Calculations on Mn4Zn3Ga (Im-3m) with r2SCAN meta-GGA yield a bulk modulus of 83 GPa. With r2SCAN meta-GGA, we obtain for CdZn4Se4S (Imm2) (temp. 300 K) a lattice thermal conductivity of 9.6 W/(m K), an isotopically pure lattice thermal conductivity of 9.9 W/(m K), a lattice thermal conductivity in 100 nm grains of 4.2 W/(m K), a lattice thermal diffusivity of 5.7 mm²/s, an isochoric heat capacity of 1.69 MJ/(m³ K) and a heat capacity weighted anharmonic linewidth percent of frequency of 1.2.